First-principles data

With PBEsol, we obtain for Pb2CdSnTe4 [P4mm] a conventional cell volume of 250.3 Å³ and a number of formula units Z of 1. With r2SCAN, we obtain for SrAgSi3 [I4mm] a conventional cell volume (10 atoms) of 196.9 Å³. With SevenNet-l3i5 (machine-learned potential), we obtain for bismuth nickelate [R3c] (remark: doubtful: it relaxed to a cell whose proportions differ from the given one's by over 8%) a conventional cell volume (hexagonal axes) of 383.8 Å³ and a number of atoms in the cell of 30. Calculations on Pt2NiCuAl5 [P3m1] with PBEsol yield a conventional cell volume (9 atoms) of 145.5 Å³. With PW91, we obtain for Pb2Ge3Si3 [Cm] a conventional cell volume of 426.9 Å³, a number of formula units Z of 2 and a volume per atom of 26.68 Å³. Calculations on C54 TiGe2 [Fddd] with r2SCAN yield a conventional cell volume of 379.8 Å³ and a number of formula units Z of 8. With r2SCAN, we obtain for NeV2S4 [C2/m] a conventional cell volume of 325.9 Å³ and a number of atoms in the cell of 14. With r2SCAN, we obtain for La3ZnZrSe7 [P63] a conventional cell volume of 643.9 Å³, a number of formula units Z of 2 and a volume per atom of 26.83 Å³. Calculations on cadmium silicon phosphide chalcopyrite with rev-vdW-DF2 yield a conventional cell volume of 341.4 Å³ and a number of atoms in the cell of 16. Calculations on TaSiP [P4/nmm] with r2SCAN yield a conventional cell volume (Z = 2) of 90.49 Å³. Calculations on Ba2SrAl3Si3H3 [R3] with PBEsol yield a conventional cell volume (hexagonal axes) of 709.9 Å³ and a number of atoms in the cell of 36. Calculations on GaB3N2P2 [P-6m2] with rev-vdW-DF2 yield a conventional cell volume of 110.5 Å³ and a number of formula units Z of 1.